| compound | symmetry | system | functional | remark | result |
|---|---|---|---|---|---|
| orthorhombic NiRh2Ir | Pmmm | - | DFT-r2SCAN | - | worst-axis ρ0λ 8.55 ×10⁻¹⁶ Ω m² |
| amorphous La2O3 | - | Cr on La's site, mean over sites | DFT-HSE06 | this method missed its lab check; a learned potential made the glass | vertical charge transition level above the VBM, charge +1 to 0 4.20 eV; vertical charge transition level below the CBM, charge +1 to 0 0.56 eV; vertical charge transition level above the VBM, charge 0 to +1 0.52 eV; vertical charge transition level below the CBM, charge 0 to +1 4.24 eV; vertical charge transition level above the VBM, charge 0 to -1 4.53 eV; vertical charge transition level below the CBM, charge 0 to -1 0.21 eV |